CaCu2O4 [Pmna] was studied in r2SCAN, where its √⟨u²⟩ per Cartesian component for Ca at 298 K equals 0.085 Å, its √⟨u²⟩ per Cartesian component for Cu at 298 K equals 0.077 Å and its √⟨u²⟩ per Cartesian component for O at 298 K equals 0.090 Å.
NiGeF6 [#148] was studied in r2SCAN+U, where its √⟨u²⟩ per Cartesian component for Ni at 298 K equals 0.077 Å, its √⟨u²⟩ per Cartesian component for Ge at 298 K equals 0.071 Å and its √⟨u²⟩ per Cartesian component for F at 298 K equals 0.100 Å.
Within r2SCAN+rVV10, NiBi3 [#62] is found to have a √⟨u²⟩ per Cartesian component for Ni at 298 K of 0.121 Å and a √⟨u²⟩ per Cartesian component for Bi at 298 K of 0.143 Å.
Within r2SCAN, Y2Cr2C3 [#12] is found to have a √⟨u²⟩ per Cartesian component for Y at 298 K of 0.066 Å, a √⟨u²⟩ per Cartesian component for Cr at 298 K of 0.061 Å and a √⟨u²⟩ per Cartesian component for C at 298 K of 0.077 Å.
zircon-type lutetium vanadate [#141] was studied in r2SCAN, where its √⟨u²⟩ per Cartesian component for Lu at 298 K equals 0.068 Å, its √⟨u²⟩ per Cartesian component for V at 298 K equals 0.065 Å and its √⟨u²⟩ per Cartesian component for O at 298 K equals 0.094 Å.
Within r2SCAN, Sn3W(PO4)6 [#146] is found to have a √⟨u²⟩ per Cartesian component for Sn at 298 K of 0.068 Å, a √⟨u²⟩ per Cartesian component for W at 298 K of 0.062 Å, a √⟨u²⟩ per Cartesian component for P at 298 K of 0.072 Å and a √⟨u²⟩ per Cartesian component for O at 298 K of 0.109 Å.
Within r2SCAN, spinel cadmium thiochromite [#227] is found to have a √⟨u²⟩ per Cartesian component for Cd at 298 K of 0.095 Å, a √⟨u²⟩ per Cartesian component for Cr at 298 K of 0.078 Å and a √⟨u²⟩ per Cartesian component for S at 298 K of 0.083 Å.
CrMnAs [#129] was studied in r2SCAN, where its √⟨u²⟩ per Cartesian component for Cr at 298 K equals 0.090 Å, its √⟨u²⟩ per Cartesian component for Mn at 298 K equals 0.104 Å and its √⟨u²⟩ per Cartesian component for As at 298 K equals 0.086 Å.